{"compound": "rutile O2Sn", "system": "Al_Sn–Zn_Sn center", "method": "r2SCAN", "remark": "the host may rearrange around Al_Sn–Zn_Sn(-1)", "(1-/2-) defect level above the top of the valence band [eV]": 0.61}
{"compound": "Al2(CN2)3", "space_group": "R-3c", "system": "S on N's site, in equilibrium with the phases into which the crystal would decompose", "method": "r2SCAN with HSE06 band edges", "defect formation energy ΔHD,q (q = +1, EF = EV) [eV]": 0.10, "defect formation energy ΔHD,q (q = 0, EF = EV) [eV]": 2.88, "defect formation energy ΔHD,q (q = -1, EF = EV) [eV]": 5.37, "defect formation energy ΔHD,q (q = -2, EF = EV) [eV]": 9.75, "defect formation energy ΔHD,q (q = -3, EF = EV) [eV]": 13.79}
{"compound": "IrBiTe", "space_group": "Pca21", "method": "r2SCAN", "calculated band gap Eg [eV]": 0.6}
{"compound": "Ag2CdI4", "space_group": "P-42m", "method": "HSE06", "lowest optical-branch frequency at the BZ center (negative for an imaginary mode) [cm-1]": 28.02}
{"compound": "TaFeSi", "space_group": "Pnma", "method": "r2SCAN+rVV10", "V/N [Å³ per atom]": 14}
{"compound": "FePt5V4", "space_group": "P4/mmm", "method": "r2SCAN", "remark": "metallic, and in good metals electrons carry most of the heat", "B/G": 1.82, "longitudinal sound velocity [km s⁻¹]": 5.46, "shear-wave speed cs [km s⁻¹]": 3.07, "Debye velocity [km s⁻¹]": 3.42, "T_Debye [K]": 423, "minimum lattice thermal conductivity [W/(m K)]": 1.1}
{"compound": "Ac2NaO6Pt", "space_group": "P21/c", "method": "r2SCAN", "heat of formation [eV per atom]": -2.4}
{"compound": "AlB2Co5Zn2", "space_group": "P4/mbm", "method": "r2SCAN", "modulus of the aluminum nuclear quadrupole coupling e²Qq/h [MHz]": 0.303, "highest Al NQR frequency [MHz]": 0.091, "principal component of the electric field gradient at the boron site [×10²¹ V/m²]": 0.42, "ηQ(B)": 0.64, "modulus of the boron nuclear quadrupole coupling e²Qq/h [MHz]": 0.415, "highest B NQR frequency [MHz]": 0.221}